Simulation summary

Calculations on PbCdGe2Cl8 (P-1) with r2SCAN+rVV10 yield a mean Bader basin volume (Pb) of 24.8 Å³, a mean Bader basin volume (Cd) of 16.2 Å³, a mean Bader basin volume (Ge) of 19.0 Å³ and a mean Bader basin volume (Cl) of 31.1 Å³. With HSE06+D3, we obtain for Ba₂CdAs₂ (#36) a calculated least direct gap of 1.18 eV, a calculated band gap with spin-orbit coupling of 1.12 eV, a density of 5.79 g/cm³ and an energy above competing phases of -49 meV/atom. Calculations on FeZn (P4/mmm) with PBEsol+DMFT at 600 K with a fixed double counting, paramagnetic yield a paramagnet's gap by DMFT of 0.0 eV, a largest instantaneous local moment along one axis by DMFT of 2.35 μB and a lasting local moment by DMFT of 1.92 μB. With r2SCAN+U, we obtain for Ag₂NiScF₇ (#44) a largest spin moment within a sphere of 1.75 μB, a mean spin splitting in the top 1 eV of filled states of 0.004 eV, a mean spin splitting in the bottom 1 eV of empty states of 0.00 eV and a best other order less best altermagnet of 0.0 meV per magnetic atom. Calculations on Gd₆Co₂Ga (#71) with DFT-r2SCAN yield a nearest neighbours (Co–Co) of 2.19 Å, a nearest neighbours (Gd–Co) of 2.79 Å and a nearest neighbours (Gd–Ga) of 3.05 Å. With r2SCAN+rVV10, we obtain for a tetragonal ZnGeAs₂(110)/cubic ZnSe(110) junction a work of separation of 1.26 J/m², a shortest distance across of 2.39 Å and an interface dipole of 0.00 eV. Calculations on Ag₃SnSb (#11) with DFT-r2SCAN yield a states at Fermi level with spin-orbit coupling of 0.36 per eV per atom. With r2SCAN+rVV10, we obtain for the BaTe₂(210) surface (#62) (top layer Ba, then 2 Te, from the bulk band edges) a surface ionization energy of 4.19 eV. With r2SCAN+rVV10, we obtain for La₄GeSbS₂ (#10) a permittivity at 633 nm (ε1) of 5.6 and a permittivity at 633 nm (ε2) of 6.5. With G0W0 from r2SCAN, we obtain for ZnGaPS (R3m) (start: r²SCAN) a least direct gap by G0W0 from r2SCAN of 3.04 eV and an excess of the least direct gap over the band gap by G0W0 from r2SCAN of 0.02 eV. With DFT-r2SCAN, we obtain for Sc₃CuC₂ (#194) a colour CIELAB (L*) of 83, a colour CIELAB (a*) of -2, a colour CIELAB (b*) of 6 and a colour CIELAB (C*) of 6. With DFT-HSE06, we obtain for CsNa2SbS4 (I-42m) a calculated least direct gap of 3.56 eV, a calculated band gap with spin-orbit coupling of 3.55 eV and a calculated least direct gap with spin-orbit coupling of 3.55 eV.